MACE-MPA-0 (machine-learned potential) run on NbMnNiAl in F-43m finished: bulk modulus = 148 GPa
r2SCAN meta-GGA run on Sc2RuGe in P4/mmm finished: volume = 17.2 Å³ per atom
r2SCAN+rVV10 run on hcp Er (0001) grown on tetragonal Ba2ZrO4 (001) (remark: this method failed a lab check: work of separation) finished: work of separation = 1.49 J/m²
HSE03 run on Sc4Pd2NiZn in R-3m, (11-20) face, 4.6 Å film (remark: doubtful: it includes the strain energy of another functional's geometry) finished: surface energy = 1.21 J/m²
HSE06 hybrid DFT run on TiNb3C2P2 in P3m1 finished: density of states within about 0.2 eV of the Fermi level = 0.223 states/eV per atom
r2SCAN+rVV10 with HSE06 band edges run on cubic SrF2 (111)/tetragonal Sr3SiO5 (101) interface finished: valence offset (film less substrate) = -4.60 eV, conduction offset (film less substrate) = -1.14 eV
r2SCAN+DMFT at 600 K with a fixed double counting run on Zn2GaMoN4 in Pmn21, double counting: fixed, bands: r2scan, kelvin: 600 finished: magnetic ions' share of the states at the poorer edge of the gap by DMFT, taken as 0 if there is no gap or a wide band sets it = 0.00 %
r2SCAN+rVV10 run on AgCdInSe3 in Cm finished: formation energy = -0.56 eV per atom
r2SCAN meta-GGA run on Mg4In7Al in P-3m1 finished: states at the Fermi level per eV per atom of its element (In 5s) = 0.14, states at the Fermi level per eV per atom of its element (In 5p) = 0.38, states at the Fermi level per eV per atom of its element (Al 3p) = 0.24
r2SCAN meta-GGA run on TlRuF6 in R-3m finished: energy above hull = 0.0 meV/atom, cohesive energy = 3.79 eV/atom, density = 5.41 g/cm³, formation energy with spin-orbit coupling = -2.055 eV/atom
r2SCAN meta-GGA run on Ti6CoPd5 in C2/m finished: nearest neighbours (Ti–Co) = 2.60 Å, nearest neighbours (Ti–Pd) = 2.66 Å
r2SCAN meta-GGA run on Nd2ReC2 in Pnma finished: mean interband ε2 from 800 to 2500 nm = 22
DFT-LDA run on Ca4TaNbAs6 in C2 (remark: doubtful: it includes the strain energy of another functional's geometry) finished: formation energy = -0.73 eV per atom
vdW-DF2 run on IrB, thin (11-20)-oriented layer, about 14 Å thick finished: calculated band gap = 0.00 eV
r2SCAN+U run on M-type hexaferrite SrFe12O19 finished: magnetisation = 0.67 T [lab value: saturation magnetisation 0.465 T (M-type hexaferrite, 298 K)]
r2SCAN meta-GGA run on CsYS2 in R-3m finished: lowest optical phonon at the zone centre (negative if imaginary) = 62.31 cm⁻¹, mean electronic relative permittivity = 4.565, long-wavelength refractive index (mean over directions) = 2.137, birefringence (extraordinary less ordinary index) = -0.130